First-principles data

| compound | space group | method | remark | Pugh's ratio B/G | P-wave velocity VP [km/s] | transverse elastic wave velocity vt [km/s] | average sound speed v_avg [km/s] | TD [K] | glass limit of κ_lat [W/m-K] |
|---|---|---|---|---|---|---|---|---|---|
| Ag2Au5Al2 | C2/m | r²SCAN | metallic, and in good metals electrons carry most of the heat | 3.96 | 3.40 | 1.48 | 1.67 | 192 | 0.53 |
| ZrTaAl2 | Pnma | r²SCAN | metallic, and in good metals electrons carry most of the heat | 1.75 | 5.53 | 3.15 | 3.50 | 395 | 0.95 |
| Mg2Au2In | P4/mbm | r²SCAN | metallic, and in good metals electrons carry most of the heat | 2.69 | 3.53 | 1.76 | 1.97 | 218 | 0.54 |
| GaIn₂Sr₆ | Fmmm | r²SCAN | metallic, and in good metals electrons carry most of the heat | 1.47 | 3.18 | 1.90 | 2.10 | 183 | 0.33 |
| Pt₅Ti₄Mg | P4/mmm | r²SCAN | metallic, and in good metals electrons carry most of the heat | 2.05 | 4.94 | 2.68 | 3.00 | 358 | 0.93 |
| LaNi2 | P6/mmm | r²SCAN | metallic, and in good metals electrons carry most of the heat | 3.36 | 4.16 | 1.92 | 2.16 | 241 | 0.62 |
| PbZnCa | P6₃/mmc | r²SCAN | metallic, and in good metals electrons carry most of the heat | 1.48 | 3.42 | 2.04 | 2.26 | 227 | 0.47 |
| Ga₄ZnSr₅ | P4/mmm | r²SCAN | metallic, and in good metals electrons carry most of the heat | 1.42 | 3.76 | 2.26 | 2.50 | 242 | 0.49 |
| Sn3Te2Se | C2/c | r2SCAN+rVV10 | - | 1.65 | 3.70 | 2.14 | 2.38 | 228 | 0.46 |
| AuPd₆Ta | P4/mmm | r²SCAN | metallic, and in good metals electrons carry most of the heat | 2.72 | 4.57 | 2.27 | 2.55 | 305 | 0.82 |
| C11H13N3O9Zn | P-1 | r2SCAN+rVV10 | - | 2.37 | 4.29 | 2.23 | 2.50 | 352 | 1.1 |
| Pt₅HfP | P4/mmm | r²SCAN | metallic, and in good metals electrons carry most of the heat | 3.64 | 4.24 | 1.90 | 2.15 | 255 | 0.71 |
| Cu₂Ca₃Si₃ | Cmcm | r²SCAN | metallic, and in good metals electrons carry most of the heat | 1.67 | 5.72 | 3.30 | 3.67 | 396 | 0.90 |
| IrAcH₄ | C2/c | r²SCAN | - | 3.03 | 3.30 | 1.58 | 1.78 | 230 | 0.68 |
| Sn₄Ir₃RhCa₂ | P4̄m2 | r²SCAN | metallic, and in good metals electrons carry most of the heat | 4.60 | 3.98 | 1.64 | 1.85 | 198 | 0.52 |
| Ti2Nb4C3S3 | C2/c | r²SCAN | metallic, and in good metals electrons carry most of the heat | 1.58 | 7.60 | 4.45 | 4.93 | 619 | 1.6 |
| Mg3In2Sn3 | Immm | r²SCAN | metallic, and in good metals electrons carry most of the heat | 4.57 | 3.29 | 1.35 | 1.53 | 158 | 0.40 |
| Zn₂Co₆CN | P4/mmm | r²SCAN | metallic, and in good metals electrons carry most of the heat | 2.17 | 6.58 | 3.52 | 3.93 | 538 | 1.6 |
| RhPt₃Te₈ | C2/m | r2SCAN+rVV10 | metallic, and in good metals electrons carry most of the heat | 1.55 | 3.29 | 1.94 | 2.15 | 219 | 0.47 |
| Y₃Si₂O₆Cl₅ | C2/m | r²SCAN | - | 1.98 | 5.59 | 3.07 | 3.42 | 379 | 0.90 |
| MoNa₃O₃F₃ | R3 | r²SCAN | - | 1.94 | 5.03 | 2.78 | 3.10 | 391 | 1.1 |
| NbCu₃TeSe₃ | R3m | r²SCAN | - | 1.52 | 3.53 | 2.09 | 2.32 | 240 | 0.52 |
| Co3SnO8 | P63mc | r2SCAN+U | - | 2.13 | 6.64 | 3.57 | 3.99 | 542 | 1.6 |
| RuTa | P4/mmm | r²SCAN | metallic, and in good metals electrons carry most of the heat | 3.38 | 5.03 | 2.32 | 2.61 | 310 | 0.86 |
| Ga₂RuNi₉ | P4/mmm | r²SCAN | metallic, and in good metals electrons carry most of the heat | 2.21 | 5.89 | 3.13 | 3.49 | 464 | 1.3 |
| FeSc₂GeSi | C2/m | r²SCAN | metallic, and in good metals electrons carry most of the heat | 1.45 | 6.48 | 3.88 | 4.30 | 499 | 1.2 |
| Al₁₃In₃S₂₁ | Cm | r²SCAN | - | 1.42 | 4.54 | 2.73 | 3.02 | 315 | 0.68 |
| Ga₂Co₄Y₂La | C2/m | r²SCAN | metallic, and in good metals electrons carry most of the heat | 2.58 | 4.36 | 2.20 | 2.47 | 277 | 0.69 |
| MgLa₂Ge | P4/mmm | r²SCAN | metallic, and in good metals electrons carry most of the heat | 2.07 | 3.83 | 2.08 | 2.32 | 226 | 0.48 |
| RuMoNb | P4/nmm | r²SCAN | metallic, and in good metals electrons carry most of the heat | 2.56 | 5.99 | 3.04 | 3.41 | 403 | 1.1 |
| CuTi₄O₂ | Cmcm | r²SCAN | metallic, and in good metals electrons carry most of the heat | 2.01 | 7.51 | 4.11 | 4.58 | 596 | 1.7 |
| Sr2Ag3ZnGa4 | P-4m2 | r²SCAN | metallic, and in good metals electrons carry most of the heat | 2.53 | 3.80 | 1.93 | 2.17 | 232 | 0.55 |